[r2SCAN] GaZn₅Ag₆ in Cmmm, No. 65: interband ε2 (0.5 eV) = 61, interband ε2 (0.75 eV) = 15, interband ε2 (1 eV) = 7.9, interband ε2 (1.25 eV) = 6.6, interband ε2 (1.5 eV) = 6.6, interband ε2 (2 eV) = 13
[r2SCAN] Zn₃PtPd₂Zr₃ in P6̄2m, No. 189: interband ε2 (0.5 eV) = 118, interband ε2 (0.75 eV) = 45, interband ε2 (1 eV) = 30, interband ε2 (1.25 eV) = 17, interband ε2 (1.5 eV) = 16, interband ε2 (2 eV) = 25
[r2SCAN] Cu₃Ca₂Si₅ in Ibam, No. 72: interband ε2 (3 eV) = 18, interband ε2 (5 eV) = 8.4
[r2SCAN] BaMg5Al2 in Immm: interband ε2 (0.5 eV) = 36, interband ε2 (0.75 eV) = 26, interband ε2 (1 eV) = 16, interband ε2 (1.25 eV) = 28, interband ε2 (1.5 eV) = 36, interband ε2 (2 eV) = 29
[r2SCAN] Ca2GaSi3 in Imm2: interband ε2 (0.5 eV) = 33, interband ε2 (0.75 eV) = 30, interband ε2 (1 eV) = 26, interband ε2 (1.25 eV) = 21, interband ε2 (1.5 eV) = 17, interband ε2 (2 eV) = 9.8
[r2SCAN] AuCu₅Pd₂ in I4/mmm, No. 139: interband ε2 (0.5 eV) = 23, interband ε2 (0.75 eV) = 9.2, interband ε2 (1 eV) = 13, interband ε2 (1.25 eV) = 25, interband ε2 (1.5 eV) = 26, interband ε2 (2 eV) = 16
[r2SCAN] YNi3Cu9 in C2/m: interband ε2 (3 eV) = 12, interband ε2 (5 eV) = 5.6
[r2SCAN] Ni₅Y₂B₄ in C2/m, No. 12: interband ε2 (0.5 eV) = 57, interband ε2 (0.75 eV) = 40, interband ε2 (1 eV) = 31, interband ε2 (1.25 eV) = 29, interband ε2 (1.5 eV) = 25, interband ε2 (2 eV) = 14